First-principles data

## CaCd3O4 [Pm-3m]
r2SCAN+rVV10 results
total magnetic moment per atom: 0.00 Bohr magnetons per atom

## TiTe on top of 3C-SiC (110)
r2SCAN results
specific interfacial energy: 1.85 J m-2

## NaZr4S8 [R-3m]
r2SCAN+rVV10 results
Zr–S nearest-neighbor distance: 2.57 Å
Na–S nearest-neighbor distance: 2.79 Å

## Hg3Sb2AsP3 [P31m]
HSE12s+SOC results
calculated band gap E_g: 0.17 eV

## Cs2NaEuF6 [Fm-3m]
HSE06 results
calculated minimum direct band gap: 5.26 eV

## YAu2(SO4)4 [C2/m]
r2SCAN results
calculated band gap E_g: 0.78 eV

## KTlCu2Cl4 [I222]
PBEsol results
E_f: -0.95 eV per atom

## Ba2MoO5 [Pna21], neutral molybdenum vacancy defect, Mo-rich
r2SCAN results
E_f: 12.54 eV